Computed values

- zirconium tungsten sulfide ZrWS4 (P2/m, #10): vdW-DF-cx cell volume V (Z = 1) 114.1 Å³
- SiGe (C2): SevenNet-l3i5 (machine-learned potential) cell volume V 439.5 Å³, number of formula units Z 10